{"compound": "Zr₂Ir₃Cd₂", "space_group": "R-3m, #166", "method": "PET-OMat-S (machine-learned potential)", "unit cell volume (hexagonal axes) [Å³]": 405.6, "number of formula units Z": 3, "volume per atom [Å³]": 19.32}
{"compound": "L1₁-ordered PtCu", "method": "r2SCAN meta-GGA", "unit-cell volume (hexagonal axes, Z = 3) [Å³]": 82.20}
{"compound": "Zr3BN", "space_group": "R-3", "method": "HISS", "unit-cell volume (hexagonal axes, 30 atoms) [Å³]": 465.1}
{"compound": "BaCu₄TiO(PO₄)₄", "space_group": "P42₁2, #90", "method": "r2SCAN meta-GGA", "unit-cell volume [Å³]": 659.3, "number of formula units Z": 2}
{"compound": "CdHgZn₂TeSe₃", "space_group": "Pm, #6", "method": "PET-MAD-S 1.6 (machine-learned potential)", "volume of the conventional unit cell [Å³]": 218.5, "number of formula units Z": 1}
{"compound": "Pb5ZnSe5Te", "space_group": "P3", "method": "DFT (PBEsol)", "cell volume V [Å³]": 405.1, "number of formula units Z": 1}
{"compound": "Chevrel-phase Mo₆PbS₈", "method": "PET-OMat-S (machine-learned potential)", "volume of the conventional unit cell (hexagonal axes, Z = 3) [Å³]": 867.6}
{"compound": "ScPd₂Li", "space_group": "Fm-3m, #225", "method": "AM05", "volume of the conventional unit cell (Z = 4) [Å³]": 245.6}